Calculations on the (110) surface of Ge2P2Se6 in P21/c with r2SCAN+D4 yield a surface energy of 0.20 J/m². Calculations on the (101) surface of SrHf(AsO4)2 in C2/m (ending in 2 O over 2 O and As) with r²SCAN yield a surface energy of 0.63 J/m². Calculations on the CsNiI$_3$ (11-20) surface in P6$_3$/mmc (outermost layer I, subsurface CsNiI) with r2SCAN+U+rVV10 yield a surface energy of 0.23 J/m². Calculations on the Ba$_2$GeTe$_2$S$_2$ (001) surface in P2$_1$/m (outermost layer Ba, subsurface Te and 2 S) with r2SCAN+rVV10 yield a surface energy of 0.48 J/m². Calculations on the PdPtSe$_2$ (100) surface in P4$_2$/m with r2SCAN+rVV10 yield a surface energy of 1.04 J/m². With r²SCAN, we obtain for the YScAl$_4$ (100) surface in F-43m (outermost layer a half layer of Sc, subsurface 2 Al) a surface energy of 1.47 J/m². Calculations on the ordered MgSe$_{0.5}$S$_{0.5}$ (11-20) surface in R3m with r2SCAN+rVV10 yield a surface energy of 0.67 J/m². With vdW-DF3-opt1, we obtain for the Co$_2$CuSn$_4$ (10-11) surface in R-3m (d$_{slab}$ = 10.5 Å) (remark: doubtful: it includes the strain energy of another functional's geometry) a surface energy of 1.15 J/m².